1. TiFeGe₂ (#55), Na at infinite dilution: r²SCAN enthalpy of dissolution per Na atom 0.69 eV, enthalpy of dissolution per Na atom at saturation 1.11 eV, Na impurity relaxation volume Ω_rel 5.5 Å3